First-principles data

monoclinic Zr2NiCu2F14 in C2/m, no. 12
functional: PBE+U
unit-cell volume (Z = 2): 529.3 Å³

monoclinic C12H9BrO in Cc, no. 9
functional: r2SCAN+rVV10
unit-cell volume (92 atoms): 970.6 Å³